{"compound": "SrIn2C4", "space_group": "P6/mmm", "method": "r2SCAN+rVV10", "cell volume [Å³]": 256.3, "number of formula units Z": 2}
{"compound": "tetragonal Ca₂Mg₅Y", "space_group": "No. 139", "method": "DFT-PBEsol", "cell volume (Z = 2) [Å³]": 432.8}
{"compound": "tetragonal PdAu₆Al", "space_group": "No. 123", "method": "MACE-MPA-0 (machine-learned potential)", "unit cell volume [Å³]": 138.1, "number of atoms in the cell": 8}
{"compound": "cubic Zn₃CdO₄", "space_group": "No. 215", "method": "DFT-PBE", "volume of the unit cell (8 atoms) [Å³]": 107.0}
{"compound": "tetragonal Pb₄CdS₅", "space_group": "No. 79", "method": "r2SCAN+rVV10+SOC", "unit cell volume [Å³]": 499.8, "number of formula units Z": 2}
{"compound": "tetragonal Ti₂PtNiCu₂Al₂", "space_group": "No. 115", "method": "BEEF-vdW", "cell volume V (8 atoms) [Å³]": 112.3, "volume per atom [Å³]": 14.03}
{"compound": "tetragonal Ru₂Co₃Ag", "space_group": "No. 123", "method": "DFT (LDA)", "volume of the conventional unit cell [Å³]": 71.50, "number of atoms in the cell": 6}
{"compound": "tetragonal Mg₂Ag", "space_group": "No. 139", "method": "DFT-PBEsol", "unit cell volume [Å³]": 114.6, "number of formula units Z": 2}
{"compound": "Fr3KBr2Cl2", "space_group": "Cmmm", "method": "LAK", "conventional cell volume (Z = 2) [Å³]": 708.0, "volume per atom [Å³]": 44.25}
{"compound": "Mn3CuN", "space_group": "P-4m2", "method": "SevenNet-0 (machine-learned potential)", "remark": "doubtful", "conventional cell volume (Z = 1) [Å³]": 56.25}
{"compound": "monoclinic SrIn₂I₄", "space_group": "No. 12", "method": "DFT-HSE06", "volume of the conventional unit cell [Å³]": 648.2, "number of formula units Z": 2}
{"compound": "Pr10Si6O20(CN2)N4", "space_group": "P-1", "method": "DFT-r2SCAN", "volume of the conventional unit cell [Å³]": 591.2, "number of formula units Z": 1}